DFT results

Compound	Space group	Case	Method	Result
Ba₄ORbSb₃	#140	(1 0 0) surface plane, terminated by 2 Ba over Sb	r2SCAN+rVV10	outward displacement of the outermost Ba atoms relative to the slab centre -0.21 angstrom
CaGe₂MgO₆	#15	(0 0 1) surface plane, terminated by O over O, O and Ge	DFT-r2SCAN	outward displacement of the outermost O atoms relative to the slab centre -0.56 angstrom
Ho₂O₂S	#164	(10-10) surface plane, terminated by a half layer of S over HoO	DFT-r2SCAN	outward displacement of the outermost S atoms relative to the slab centre 0.06 angstrom
Fe₂LuSi₂	#139	(1 0 3) surface plane, terminated by Fe over Si	DFT-r2SCAN	outward displacement of the outermost Fe atoms relative to the slab centre -0.36 angstrom
arsenopyrite-type RuSSb	-	(0 1 0) surface plane, terminated by SbS over Ru	DFT-r2SCAN	outward displacement of the outermost Sb atoms relative to the slab centre 0.07 angstrom; outward displacement of the outermost S atoms relative to the slab centre -0.03 angstrom
chalcopyrite Sb₂SiZn	-	(1 0 1) surface plane, terminated by a half layer of Sb over Zn, Sb and Si	r2SCAN+rVV10	outward displacement of the outermost Sb atoms relative to the slab centre -0.17 angstrom
Cr6C2N	P-31m	(10-11) surface, ending in Cr over Cr and C	DFT-r2SCAN	outward displacement of the outermost Cr atoms relative to the slab centre 0.02 angstrom
IrZr	#63	(0 2 1) surface plane, terminated by IrZr over Zr	DFT-r2SCAN	outward displacement of the outermost Zr atoms relative to the slab centre -0.32 angstrom; outward displacement of the outermost Ir atoms relative to the slab centre -0.18 angstrom
CuLa₃S₇Sn	#173	(11-20) surface plane, terminated by La over La and 2 S	DFT-r2SCAN	outward displacement of the outermost La atoms relative to the slab centre -0.28 angstrom
Se₃Zr	#11	(1 0 -1) surface plane, terminated by Se over 2 Se	r2SCAN+rVV10	outward displacement of the outermost Se atoms relative to the slab centre 0.04 angstrom
Bi₂O₂Se	#139	(1 0 3) surface plane, terminated by O over Bi	DFT-r2SCAN	outward displacement of the outermost O atoms relative to the slab centre -0.05 angstrom
A15 SbTa₃	-	(2 1 1) surface plane, terminated by Ta over TaSb	DFT-r2SCAN	outward displacement of the outermost Ta atoms relative to the slab centre -0.27 angstrom